Within r2SCAN, Cs2LiNd(BO3)2 (Pbcm) is found to have an isochoric heat capacity (50 K) of 62 J/(mol K), an isochoric heat capacity (100 K) of 119 J/(mol K), an isochoric heat capacity (200 K) of 178 J/(mol K), an isochoric heat capacity (298 K) of 211 J/(mol K), an isochoric heat capacity (600 K) of 263 J/(mol K) and an isochoric heat capacity (1000 K) of 283 J/(mol K).

Within r2SCAN, Y2Ni3GaSi4 (P-4m2) is found to have an energy above hull of 8 meV/atom, a cohesive energy of 5.16 eV/atom, a states at Fermi level of 0.30 per eV per atom, an unenhanced Sommerfeld coefficient of 7.2 mJ/(mol K²) and a density of 5.86 g/cm³.

Sc8FeCu2 (C2/m) was studied in r2SCAN, where its energy above hull equals 26 meV/atom, its cohesive energy equals 4.17 eV/atom, its states at Fermi level equals 0.39 per eV per atom, its unenhanced Sommerfeld coefficient equals 10.1 mJ/(mol K²) and its density equals 4.10 g/cm³.

La2Fe5B4 (C2/m) was studied in r2SCAN, where its energy above hull equals 98 meV/atom, its cohesive energy equals 5.27 eV/atom, its states at Fermi level equals 0.46 per eV per atom, its unenhanced Sommerfeld coefficient equals 11.9 mJ/(mol K²) and its density equals 6.80 g/cm³.

Within r2SCAN+rVV10, Sr2LaInO (P4/mmm) is found to have an energy above hull of 3 meV/atom, a cohesive energy of 4.26 eV/atom, a states at Fermi level of 0.15 per eV per atom, an unenhanced Sommerfeld coefficient of 1.75 mJ/(mol K²) and a density of 5.48 g/cm³.

BaFeGe2 (C2/m) was studied in r2SCAN, where its energy above hull equals 190 meV/atom, its cohesive energy equals 3.90 eV/atom, its states at Fermi level equals 0.44 per eV per atom, its unenhanced Sommerfeld coefficient equals 4.12 mJ/(mol K²) and its density equals 6.05 g/cm³.

LiCdPO4 (Pna21) was studied in r2SCAN, where its vibrational entropy (50 K) equals 9.8 J/(mol K), its vibrational entropy (100 K) equals 35.7 J/(mol K), its vibrational entropy (200 K) equals 88.2 J/(mol K), its vibrational entropy (298 K) equals 131.6 J/(mol K), its vibrational entropy (600 K) equals 229.6 J/(mol K) and its vibrational entropy (1000 K) equals 311.5 J/(mol K).

KGe2Cl6 (C2/m) was studied in r2SCAN+rVV10, where its energy above hull equals 98 meV/atom, its cohesive energy equals 3.12 eV/atom, its states at Fermi level equals 0.11 per eV per atom, its unenhanced Sommerfeld coefficient equals 2.25 mJ/(mol K²) and its density equals 2.58 g/cm³.